Calculated properties

* Si2HCl5 [P21/c]: r2SCAN+D3(BJ)-ATM unit cell volume (32 atoms) 845.3 Å³
* CuAlSeS [I212121]: r²SCAN unit cell volume 318.7 Å³, number of atoms in the cell 16
* MgHgO2 [R-3m]: PBEsol+D3(BJ) unit cell volume (hexagonal axes) 155.5 Å³, number of formula units Z 3
* In2C3N6 [C2/m]: GGA-PBEsol unit cell volume (22 atoms) 253.1 Å³, volume per atom 11.51 Å³
* Fe5Pb [P4/mmm]: r²SCAN unit cell volume (Z = 1) 86.07 Å³, volume per atom 14.35 Å³
* Sr2Au2Zn3Si3 [C2]: PET-OMat-S (machine-learned potential) unit cell volume (20 atoms) 410.3 Å³, volume per atom 20.51 Å³
* PdCo2PtGe2 [P3m1]: GGA-PBEsol unit cell volume (6 atoms) 79.78 Å³
* Sn2Si3 [R3m]: GGA-PBE unit cell volume (hexagonal axes) 783.7 Å³, number of atoms in the cell 30
* CuCdGaS3 [Cm]: r²SCAN unit cell volume (Z = 4) 496.5 Å³
* In3Cu2Co2Sb3 [P3m1]: HSEsol unit cell volume (10 atoms) 186.4 Å³, volume per atom 18.64 Å³
* Ga2BAlN3As [Pm]: GGA-PBEsol unit cell volume (8 atoms) 94.68 Å³
* HfTi3Si8 [C222]: SevenNet-l3i5 (machine-learned potential) unit cell volume 351.3 Å³, number of formula units Z 2